* NaP4N7 (space group C2/c): r²SCAN hole mass (along c) 0.77 m_e, hole mass (normal to the bc plane) 14 m_e, hole mass (along b) 18 m_e
* monteponite (cadmium monoxide): HSE06 with spin-orbit coupling where it matters, averaged at 300 K mean hole mass in HSE06 0.88 mₑ